Task: estimate the r2SCAN+rVV10 result for InSbSSe2 in P3m1 (-1% uniaxial strain along [11-20]).
Answer: onset of strong absorption (10 per μm) 1.761 eV, reflectance at 589 nm 48.05 %, refractive index at 589 nm 4.637, extinction coefficient at 589 nm 1.982, refractive index at 193 nm 1.083 and extinction coefficient at 193 nm 1.640

Q: What does MN15 give for ZnMg4Se5 in R-3m?
A: The onset of strong absorption (10 per μm) is 5.383 eV, the reflectance at 589 nm is 16.16 %, the refractive index at 589 nm is 2.344, the extinction coefficient at 589 nm is 0.000, the refractive index at 193 nm is 3.315 and the extinction coefficient at 193 nm is 0.730.

Q: What does DFT-HSE06 give for Ga2BaB2O7 in R32?
A: The onset of strong absorption (10 per μm) is 7.299 eV, the reflectance at 589 nm is 4.914 %, the refractive index at 589 nm is 1.570, the extinction coefficient at 589 nm is 0.000, the refractive index at 193 nm is 1.776 and the extinction coefficient at 193 nm is 0.069.

Task: estimate the DFT-HSE06 result for Ag2GeSTe2 in Cmc2_1 (+1.6% uniaxial strain along [100]).
Answer: onset of strong absorption (10 per μm) 1.415 eV, reflectance at 589 nm 30.89 %, refractive index at 589 nm 3.058, extinction coefficient at 589 nm 1.110, refractive index at 193 nm 1.858 and extinction coefficient at 193 nm 1.860

Q: What does DFT-PBEsol give for In4Al2P3As3 in P3m1?
A: The onset of strong absorption (10 per μm) is 2.193 eV, the reflectance at 589 nm is 36.22 %, the refractive index at 589 nm is 3.982, the extinction coefficient at 589 nm is 0.391, the refractive index at 193 nm is 1.098 and the extinction coefficient at 193 nm is 2.446.

Q: What does evGW0@r2SCAN give for BiSr4Cs2SbO10 in C2/m?
A: The onset of strong absorption (10 per μm) is 4.766 eV, the reflectance at 589 nm is 9.088 %, the refractive index at 589 nm is 1.863, the extinction coefficient at 589 nm is 0.000, the refractive index at 193 nm is 2.074 and the extinction coefficient at 193 nm is 0.083.

Q: What does GAM give for NiN4H6O4 in C2/m (at 6 GPa)?
A: The onset of strong absorption (10 per μm) is 2.232 eV, the reflectance at 589 nm is 20.98 %, the refractive index at 589 nm is 2.634, the extinction coefficient at 589 nm is 0.356, the refractive index at 193 nm is 1.225 and the extinction coefficient at 193 nm is 0.042.

Q: What does DFT-PBEsol give for CuNaSe in Cmme (-2% biaxial strain in the (001) plane)?
A: The onset of strong absorption (10 per μm) is 2.881 eV, the reflectance at 589 nm is 20.94 %, the refractive index at 589 nm is 2.687, the extinction coefficient at 589 nm is 0.029, the refractive index at 193 nm is 1.490 and the extinction coefficient at 193 nm is 1.414.

Task: estimate the DFT (LDA) result for Li2Ge2Se3 in C2/m.
Answer: onset of strong absorption (10 per μm) 1.467 eV, reflectance at 589 nm 50.40 %, refractive index at 589 nm 4.344, extinction coefficient at 589 nm 2.545, refractive index at 193 nm 1.400 and extinction coefficient at 193 nm 1.696

Task: estimate the DFT-PBEsol result for Cu2SiSe3 in Cc (+4.5% biaxial strain in the (100) plane).
Answer: onset of strong absorption (10 per μm) 0.875 eV, reflectance at 589 nm 32.12 %, refractive index at 589 nm 3.167, extinction coefficient at 589 nm 1.140, refractive index at 193 nm 2.077 and extinction coefficient at 193 nm 2.039

Q: What does HSE06+BSE give for RhAuO2 in R-3m (+5.4% shear strain between [1-100] and [0001])?
A: The onset of strong absorption (10 per μm) is 2.297 eV.

Task: estimate the DFT-PBEsol result for CdNb2O6 in C2/m (-3.6% biaxial strain in the (001) plane, other dimensions held).
Answer: onset of strong absorption (10 per μm) 4.109 eV, reflectance at 589 nm 16.05 %, refractive index at 589 nm 2.337, extinction coefficient at 589 nm 0.000, refractive index at 193 nm 2.016 and extinction coefficient at 193 nm 1.342